DFT results

When In₂AgSb (space group Cm) is calculated with PET-OMAD-S (machine-learned potential), the unit cell volume is 188.6 Å³ and the number of formula units Z is 2.